Calculated properties

TiCo5 (P-62m) by PET-OMat-S (machine-learned potential) → lowest Γ-point phonon frequency excluding acoustic modes (imaginary reported as negative) 152.9 cm⁻¹
Ti2Rh2Co3Ni (Fmmm, no. 69) by PET-MAD-S 1.6 (machine-learned potential) → lowest Γ-point phonon frequency excluding acoustic modes (imaginary reported as negative) 88.82 cm⁻¹
MoIr5 (Cmmm, no. 65) by HSE12s → lowest Γ-point phonon frequency excluding acoustic modes (imaginary reported as negative) 100.5 cm⁻¹
Hf2NbRu2Cu (P4mm, no. 99) by DFT (PBEsol) → lowest Γ-point phonon frequency excluding acoustic modes (imaginary reported as negative) 72.77 cm⁻¹, phonon-limited basal-plane resistivity at room temperature 33.14 uOhm cm, c-axis resistivity due to electron-phonon scattering at room temperature 63.85 uOhm cm, total EPC strength λ 0.324, electronic MFP λe (T = 300 K) 10.75 nm
Na3ReO4 (I-42m) by DFT (PBEsol) → lowest Γ-point phonon frequency excluding acoustic modes (imaginary reported as negative) 99.46 cm⁻¹, relative permittivity εr (electronic contribution, averaged over directions) 3.485, mean long-wavelength refractive index 1.867
Mg3RhAg2 (P4/mmm) by hybrid DFT (HSE06) → lowest Γ-point phonon frequency excluding acoustic modes (imaginary reported as negative) 75.09 cm⁻¹
NaBaSb (P4/nmm) by DFT (PBEsol) → lowest Γ-point phonon frequency excluding acoustic modes (imaginary reported as negative) 52.56 cm⁻¹, lattice thermal conductivity (κxx + κyy + κzz)/3 at room temperature 2.385 W/m·K, κ_lat ⊥ c at room temperature 2.655 W/m·K, κL along the c axis at room temperature 1.844 W/m·K, direction-averaged lattice contribution to the thermal conductivity at room temperature with every element isotopically pure 2.394 W/m·K
ScSbO4 (Cmmm) by DFT (PBEsol) → lowest Γ-point phonon frequency excluding acoustic modes (imaginary reported as negative) 114.4 cm⁻¹, relative permittivity εr (electronic contribution, averaged over directions) 4.556, mean long-wavelength refractive index 2.135
VCrB2 (Amm2, no. 38), pressure: 2.5 GPa by DFT (PBEsol) → lowest Γ-point phonon frequency excluding acoustic modes (imaginary reported as negative) 278.7 cm⁻¹
Tl2NbO3F (I4mm, no. 107) by vdW-DF2 → lowest Γ-point phonon frequency excluding acoustic modes (imaginary reported as negative) -78.70 cm⁻¹
LaTi2Zn (P4/mmm, no. 123) by AM05 → lowest Γ-point phonon frequency excluding acoustic modes (imaginary reported as negative) 94.46 cm⁻¹
HfSi4C5 (Cm, no. 8), constrained to the GeSi4C5 lattice by PET-OMat-S (machine-learned potential) (remark: doubtful: a control may not isolate what it is meant to, or may not be quite as described) → lowest Γ-point phonon frequency excluding acoustic modes (imaginary reported as negative) -420.3 cm⁻¹